First-principles data

Compound, Space group, System, Functional, Result
HgₓMn₁₋ₓSe (x = 0.75), "F4̄3m, #216", chemically disordered alloy, r2SCAN+rVV10, mean sizes of spin moments in atomic spheres (Mn) 4.25 μB
V0.75Ti0.25O2, C2/m, random alloy, r2SCAN+U, mean sizes of spin moments in atomic spheres (V) 0.78 μB
Cr2.25Fe0.75C, Pnma, random alloy, DFT-r2SCAN, mean sizes of spin moments in atomic spheres (Cr) 0.98 μB; mean sizes of spin moments in atomic spheres (Fe) 2.11 μB